Simulation summary

[r2SCAN+U] trigonal indium vanadium fluoride (InVF6) in #163: Curie Weiss temperature = -0.42 K
[r2SCAN meta-GGA] triclinic Tc2O3F2 in #2 (remark: The state that began with all its spins parallel has moments of quite other sizes, and lies 126 meV per spin above this order in r2SCAN, which is far less than in the model. So its spins don't follow the model, and none of these values can be relied on): Curie Weiss temperature = -1160 K
[r2SCAN+U] tetragonal rubidium barium iron oxide (Rb2BaFeO4) in #82: Curie Weiss temperature = -8.7 K
[r2SCAN+U] orthorhombic sodium indium vanadium fluoride (Na2InVF8) in #65: Curie Weiss temperature = -0.83 K
[r2SCAN+U] triclinic Fe6OF11 in #1: Curie Weiss temperature = -261 K
[r2SCAN+U] orthorhombic Mn2PO4Cl in #33: Curie Weiss temperature = -77 K
[r2SCAN+U] triclinic NiCa2SbO6 in #2: Curie Weiss temperature = 9.4 K
[r2SCAN+U] monoclinic lithium iron oxide (Li3FeO4) in #13: Curie Weiss temperature = -97 K
[r2SCAN+U] NaNiRhCl6 in P-31c: Curie Weiss temperature = 0.37 K
[r2SCAN+U] monoclinic BaMo2P4O14 in #15: Curie Weiss temperature = -2.4 K
[r2SCAN+U] monoclinic sodium magnesium iron oxide (Na3Mg2FeO6) in #12: Curie Weiss temperature = 15 K
[r2SCAN+U+rVV10] trigonal sodium manganese chloride (Na6Mn3Cl14) in #143: Curie Weiss temperature = 1.4 K
[r2SCAN+rVV10] monoclinic gadolinium yttrium iodide (GdYI6) in #5: Curie Weiss temperature = -0.47 K
[r2SCAN meta-GGA] CuReCl6 in C2/m: Curie Weiss temperature = -30 K
[r2SCAN+U] triclinic potassium manganese oxide (K4MnO4) in #2: Curie Weiss temperature = 2.9 K
[r2SCAN meta-GGA] orthorhombic intermetallic V3Sn in #63 (remark: With all its spins parallel, the crystal lies 100 meV per spin above this order in r2SCAN, which is far more than in the model. So its spins don't follow the model, and none of these values can be relied on): Curie Weiss temperature = 133 K
[r2SCAN+U+rVV10] triclinic C4H8CoO7 in #2: Curie Weiss temperature = 2.0 K
[r2SCAN+U] monoclinic strontium gadolinium molybdenum oxide (Sr2GdMoO6) in #14: Curie Weiss temperature = -3.6 K
[r2SCAN+rVV10] orthorhombic rubidium manganese titanium sulfide (Rb2MnTiS4) in #70: Curie Weiss temperature = 15 K
[r2SCAN+U] monoclinic cesium sodium cobalt fluoride (Cs2NaCoF6) in #12: Curie Weiss temperature = -0.93 K